When Y₆ZnSb₂ in #189 is calculated with r2SCAN+rVV10, the electrons per atom (filled shells, Sb 5p) is 3.9 and the band centre from the Fermi level (filled shells, Sb 5p) is -3.25 eV.

When Hf2Rh3 in C2/m is calculated with DFT-r2SCAN, the states at the Fermi level is 0.35 per eV per atom.

When Mo₃Mn₃C in #227 is calculated with DFT-r2SCAN, the magnetic moment is 0.41 μB per atom.

When MgFe3Cr8O16 in P-4m2 is calculated with r2SCAN+U shifted to the HSE06 gap, the refractive index at long wavelengths is 2.15, the electronic permittivity is 4.61, the refractive index at 589 nm is 2.23, the birefringence at long wavelengths is 0.046, the birefringence at 589 nm is 0.076 and the onset of direct absorption at 1 per μm is 2.83 eV.

We ran r2SCAN+rVV10 on Na₃Ba₂EuBiSb₂ in #38 and found that its formation energy is -1.00 eV per atom.

When Au2Cu3 in I4/mmm is calculated with OFR2, the volume is 13.7 Å³ per atom.

We ran r2SCAN+rVV10 on the (210) surface of Bi(TeO₃)I in #14 (terminated by TeO (out of BiTeO₂) over a half layer of O, Te, a half layer of I, O, a half layer of O, a half layer of I, a half layer of O, BiO (out of BiTeO₂) and Bi, from the bulk band edges) and found that its surface ionization energy is 6.05 eV.

We ran DFT-r2SCAN on the (010) surface of NiGe in C2/m (ending in NiGe over NiGe) and found that its tensile surface stress averaged over directions is 2.4 N/m.

We ran r2SCAN+rVV10 on InSb₃ in #129 and found that its absorption of a small sphere in water (400 to 700 nm) is 8.5 μm²/μm³ and its absorption of a small sphere in water (700 to 1350 nm) is 3.0 μm²/μm³.

When cubic CaTa₂O₆ is calculated with HSE06 with spin-orbit coupling where it matters, over all directions, the electron effective mass is 0.57 electron masses.

When Sm3RuO7 in Amm2 is calculated with DFT-r2SCAN, the largest spin moment within a sphere without 4f moments is 1.52 μB and the best other order less best altermagnet is -2.4 meV per magnetic atom.

When Ba₂Au₃Zn₄Al in #115 is calculated with DFT-r2SCAN, the nearest neighbours (Au–Zn) is 2.65 Å, the nearest neighbours (Zn–Al) is 2.65 Å and the nearest neighbours (Ba–Au) is 3.47 Å.

We ran DFT-r2SCAN on BaIr₆Al₁₂ in #166 and found that its volume is 17.2 Å³ per atom.

When N replacing O in K₂Zn(H₂P₂O₇)₂·2H₂O in #2 (site 2i at 0.24 0.49 0.83) is calculated with r2SCAN with HSE06 band edges, the unpaired electrons (charge +2) is 1, the unpaired electrons (charge +1) is 0.00, the unpaired electrons (charge 0) is 1 and the unpaired electrons (charge -1) is 0.00.

We ran r2SCAN with spin–orbit coupling on La3Al2CrO9 in P-3m1 and found that its magnetic anisotropy energy is 0.010 meV per magnetic atom.

We ran r2SCAN+rVV10 on C₆H₈CuN₁₀O₂ in #14 and found that its hole mass (along c) is 3.8 m_e and its hole mass (along b) is 4.3 m_e.